With DFT (r2SCAN), we obtain for LaRhGe [P21/c] a density of 7.96 g/cm3, an E_coh of 5.40 eV atom⁻¹ and an electronic DOS g(EF) of 0.273 per eV per atom. With DFT (r2SCAN), we obtain for tetragonal La2WO6 [I-42m] a density of 6.18 g/cm3, an energy relative to competing phases of 105 meV per atom and an E_coh of 6.82 eV atom⁻¹. Calculations on Pb2ThSe4 [I-42d] with r2SCAN+rVV10 yield a density of 8.58 g/cm3, an energy relative to competing phases of 58 meV per atom and an E_coh of 4.54 eV atom⁻¹. Calculations on Cs2Mo2O7 [C2/c] with r2SCAN+U yield a density of 3.91 g/cm3 and an energy relative to competing phases of 19 meV per atom. Calculations on orthorhombic CsCoO2 [Pna2_1] with r2SCAN+U yield a density of 5.14 g/cm3 and an energy relative to competing phases of 24 meV per atom. With r2SCAN+U, we obtain for 2H-barium manganite [P6_3/mmc] a density of 5.83 g/cm3. In experiments on BaMnO3 (β, hexagonal, P63/mmc), the density is 6.07 g/cm³ (pycnometry). Calculations on Hg4OF2 [Fdd2] with r2SCAN+rVV10 yield a density of 10.47 g/cm3, an energy relative to competing phases of 23 meV per atom and an E_coh of 1.98 eV atom⁻¹. Calculations on monoclinic CsPd2Sb2 [C2/m] with DFT (r2SCAN) yield a density of 6.37 g/cm3, an energy relative to competing phases of -32 meV per atom, an E_coh of 3.36 eV atom⁻¹ and an electronic DOS g(EF) of 0.28 per eV per atom.